Computed values

According to r2SCAN+rVV10, a WC-type ZrTe(10-10)/monoclinic HfS3(001) junction (remark: this method failed a lab check: work of separation) has an interfacial work of separation of 0.27 J/m^2.

According to DFT-PBEsol, Nb2C (diniobium carbide) (P-3m1, no. 164) (-1.2% uniaxial strain along [0001]) has a wavenumber of the lowest-lying optical phonon at the Brillouin zone centre (negative if imaginary) of 156.7 cm-1.

At the r2SCAN with the RPA's correction level, a neutral N vacancy in Hf2CN (R-3m) shows a RPA-corrected nitrogen vacancy formation energy of 3.52 eV.

According to r2SCAN with HSE06 band edges, Ag on the Au site (Ag_Au) in Ag3AuSe2 (I4132, no. 214) (in the growth that favours it most) has an energy of defect formation with the Fermi level at the gap centre of 0.00 eV.

According to r2SCAN+U, CaTiO3 (R-3) has a net magnetic moment μ of 0.00 μB/atom.

At the DFT-r2SCAN level, Y7Ir2Bi2 (Imm2) shows a per-atom electron population of the occupied Y(4d) states of 2.0, an E_F-referenced center of mass of the occupied Y 4d partial DOS of -1.87 eV, a per-atom electron population of the occupied Ir(5d) states of 8.1, an E_F-referenced center of mass of the occupied Ir 5d partial DOS of -2.49 eV, a per-atom electron population of the occupied Bi(6s) states of 1.6 and an E_F-referenced center of mass of the occupied Bi 6s partial DOS of -10.95 eV.

At the DFT-r2SCAN level, Sr10Cu5W2Mo3O30 (P-1, no. 2) shows a formation enthalpy of -2.44 eV/atom.

At the r2SCAN+rVV10 level, BaAgInTe3 (P21/m, no. 11) shows an E above hull of 56 meV per atom, an atomization energy per atom of 3.48 eV/atom, a mass density of 5.84 g/cc and a formation energy with SOC of -0.882 eV/atom.

According to DFT-r2SCAN, Fe3RhPt2 (P4/mmm, no. 123) has a volume of 13.7 A^3/atom.

At the r2SCAN+rVV10 level, MgHg4Te5(100) (I-4m2, no. 119) shows a semilocal ionisation potential IP = E_vac − E_V of 5.11 eV and a surface semi-local DFT electron affinity (EA) of 4.92 eV.

According to r2SCAN+rVV10, Cs2U2SnTe6 (C2/m) has a formation enthalpy of -1.00 eV/atom.

At the DFT-HSE06 level, Ba2NiTe4O10Cl2 (P-1, no. 2) shows a calculated minimum direct band gap of 4.56 eV and a calculated energy gap including spin-orbit interaction of 4.49 eV.